Computed values

## ZrIrP in Pnma
r²SCAN results
volume of the unit cell: 184.4 Å³
number of formula units Z: 4
volume per atom: 15.37 Å³

## V2S3 in R-3c
GGA-PBEsol results
unit cell volume (hexagonal axes): 448.6 Å³
number of atoms in the cell: 30

## Ag2InGa in P4/mmm
rVV10 results
remark: doubtful: it relaxed to a cell whose proportions differ from the given one's by over 8%
unit cell volume: 80.53 Å³
number of atoms in the cell: 4

## Ta<sub>4</sub>NbC<sub>5</sub> in I4/m, #87
r²SCAN results
cell volume V: 222.8 Å³
number of formula units Z: 2

## rock-salt SnTe
revPBE+D3 results
unit cell volume: 246.2 Å³
number of formula units Z: 4

## NaNdO<sub>2</sub> in I4<sub>1</sub>/amd, #141
GGA-PBE results
remark: not the ground state; doubtful: the run may have ended in a false, metastable or unconverged electronic or spin state
cell volume (16 atoms): 248.1 Å³
volume per atom: 15.51 Å³

## HfWTi<sub>3</sub>C<sub>5</sub> in R3m, #160
GGA-PBEsol results
volume of the conventional unit cell (hexagonal axes): 312.9 Å³
number of formula units Z: 3
volume per atom: 10.43 Å³

## Fe<sub>13</sub>O<sub>15</sub> in P-1, #2
r²SCAN+U results
unit cell volume: 295.4 Å³
number of atoms in the cell: 28

## Rh<sub>5</sub>Ge in C2/m, #12
GGA-PBEsol results
conventional cell volume (12 atoms): 162.9 Å³
volume per atom: 13.57 Å³

## MgCd3TeSe3 in R3m
r²SCAN results
unit cell volume (hexagonal axes, 24 atoms): 714.4 Å³

## V2Fe3 in I4/mmm
r²SCAN results
unit-cell volume: 124.4 Å³
number of atoms in the cell: 10

## tetradymite-type Sb<sub>2</sub>Te<sub>2</sub>Se
OFR2 results
cell volume V (hexagonal axes): 458.0 Å³
number of formula units Z: 3

## GaAlI2Br2 in Fmm2
r²SCAN+D4 results
conventional cell volume (24 atoms): 900.2 Å³

## Pd3Pt5Au4 in P-1
r²SCAN results
cell volume: 381.8 Å³
number of atoms in the cell: 24
volume per atom: 15.91 Å³

## Y<sub>3</sub>Zn<sub>2</sub>Ga in C2/m, #12
HSE results
unit-cell volume (12 atoms): 276.0 Å³

## SrZn<sub>2</sub>PSb in P3m1, #156
revPBE results
conventional cell volume: 126.3 Å³
number of atoms in the cell: 5
volume per atom: 25.26 Å³

## GaAlNSb in Pmm2, #25
GGA-PBE results
volume of the unit cell: 76.43 Å³
number of formula units Z: 1
volume per atom: 19.11 Å³

## A15 Nb3Si in Pm-3n
SevenNet-0 (machine-learned potential) results
conventional cell volume: 135.4 Å³
number of atoms in the cell: 8

## FeGa<sub>12</sub> in Im-3, #204
SevenNet-l3i5 (machine-learned potential) results
cell volume (26 atoms): 451.3 Å³
volume per atom: 17.36 Å³

## InAlN<sub>2</sub> in P3m1, #156
GGA-PBE results
cell volume: 159.2 Å³
number of formula units Z: 3

## Be<sub>3</sub>CdZn<sub>2</sub>Se<sub>6</sub> in P3m1, #156
PET-OMat-S (machine-learned potential) results
volume of the unit cell (12 atoms): 256.4 Å³

## ZnTi2GeS6 in Pm
r²SCAN+rVV10 results
conventional cell volume (Z = 8): 1604 Å³
volume per atom: 20.05 Å³

## V<sub>4</sub>Mn<sub>3</sub>Ga in Im-3m, #229
r²SCAN results
cell volume: 221.6 Å³
number of formula units Z: 2

## CuAuIn2S4 in I-4
r²SCAN results
unit cell volume (Z = 2): 361.9 Å³